Calculated properties

## CuCo<sub>2</sub>(PO<sub>4</sub>)<sub>2</sub> [P-1, #2]
r2SCAN+U results
remark: the magnetic order is undecided
net magnetization: 0.00 μ_B/atom

## NbW<sub>4</sub>TiC<sub>6</sub> [P-6m2, #187]
revTPSS results
net magnetization: 0.04 μ_B/atom

## ReCl6 [P-31m], +1% biaxial strain in the (0001) plane
TASK results
net magnetization: 0.14 μ_B/atom

## Mg6MnGa2 [P-62m], (10-10) surface, 20.8 Å film
DFT (LDA) results
remark: not the ground state
net magnetization: 0.35 μ_B/atom